First-principles data

molysite (FeCl3) was studied in r2SCAN+U+rVV10, where its unit-cell volume (hexagonal axes, 24 atoms) equals 553.9 Å³ and its volume per atom equals 23.08 Å³.
Within MACE-MPA-0 (machine-learned potential), ordered In0.75Ga0.25As0.75P0.25 (P4/mmm, #123) is found to have a unit-cell volume (8 atoms) of 174.9 Å³ and a volume per atom of 21.86 Å³.
Within PET-OMat-S (machine-learned potential), Cu4 Na1 S3 Se1 (P3m1, #156) is found to have a unit-cell volume (Z = 1) of 159.4 Å³.
Within r2SCAN+rVV10, Au2 In1 (Fd-3m, #227) is found to have a unit-cell volume of 478.4 Å³ and a number of formula units Z of 8.
Lu1 O3 Sc1 (I4/mcm, #140) was studied in PBE, where its unit-cell volume (20 atoms) equals 270.8 Å³.
Within PBEsol, ordered PbS0.8Se0.2 (R3m, #160) is found to have a unit-cell volume (hexagonal axes) of 839.0 Å³ and a number of atoms in the cell of 30.
Within HSE06, Ag3 As1 K3 Sb1 (R3m, #160) is found to have a unit-cell volume (hexagonal axes) of 728.9 Å³ and a number of atoms in the cell of 24.
Cs2PtI6 (Fm-3m) was studied in r2SCAN+rVV10, where its unit-cell volume (Z = 4) equals 1454 Å³.
Cd1 Mg1 S1 Se1 (P4/mmm, #123) was studied in PET-OMAD-S (machine-learned potential), where its unit-cell volume equals 80.66 Å³, its number of formula units Z equals 1 and its volume per atom equals 20.16 Å³.
Within r²SCAN, K14 O16 P4 Se3 (P1, #1) is found to have a unit-cell volume (Z = 1) of 692.3 Å³.
Within SevenNet-0 (machine-learned potential), ordered Hf1.75Zr0.25O (Cm, #8) is found to have a unit-cell volume of 376.6 Å³ and a number of atoms in the cell of 24.
Within PBE, WTaC2 (P4/mmm) is found to have a unit-cell volume of 43.34 Å³ and a number of formula units Z of 1.